First-principles data

formula & symmetry & functional & colour parameter L* & a* (CIELAB colour) & CIELAB b* (+ yellow, − blue) & CIE 1976 a,b chroma \\
\hline
CaSc3Ga4 & P4/mmm & r2SCAN & 80 & -1 & -3 & 3 \\
TbCoSi2 & Cmcm & r2SCAN & 69 & 1 & 0.00 & 1 \\
Cu$_{4}$As & I4/m, No. 87 & r2SCAN & 83 & 1 & 3 & 3 \\
IrGa$_{2}$Sn & Cmcm, No. 63 & r2SCAN & 78 & 1 & 0.00 & 1 \\